[GGA-PBE] CuAu-ordered InGaSb2: E_mix (ref. GaSb and InSb, both F-43m) = 14.32 meV/atom
[HSEsol] In3GaSb4 (P-43m) (remark: doubtful: it includes the strain energy of another functional's geometry): E_mix (ref. GaSb and InSb, both F-43m) = 11.76 meV/atom